Simulation summary

At the DFT (LDA) level, Mg6TeS5 (Cm) (remark: doubtful: it includes the strain energy of another functional's geometry) shows a mixing enthalpy with respect to R3̄m MgTe and R3̄m MgS of 8.327 meV atom⁻¹.